tetragonal IrNi2ScB [P4/mmm, no. 123], 193Ir nuclear gamma resonance (NGR) spectrum; r2SCAN; isomer shift (IS) at the Ir site relative to Ir metal: 0.83 mm/s
RuO2(100)/Nb3Sn(110) junction; r2SCAN+rVV10; work per unit area to separate the interface into two free surfaces: 6.55 J m⁻²; closest atomic contact across the interface: 1.97 angstrom; Φ(RuO2) − Φ(Nb3Sn): 2.08 eV
tetragonal Al2CaTe4 [P4/nbm, no. 125], free holes; HSE06 + spin-orbit coupling; S at carrier concentration 1e+18 cm⁻³ and T = 900 K: 666 μV K⁻¹; S at carrier concentration 1e+19 cm⁻³ and T = 900 K: 468 μV K⁻¹; S at carrier concentration 1e+20 cm⁻³ and T = 900 K: 273 μV K⁻¹; S at carrier concentration 1e+21 cm⁻³ and T = 900 K: 107 μV K⁻¹
Sr8IrGa2 [C2/m]; r2SCAN; heat of formation: -0.2 eV per atom